First-principles data

Zn3InAlO6 [R3m] by r²SCAN, harmonic => RMS displacement of In along one axis at 298 K (r2SCAN) 0.0675 Å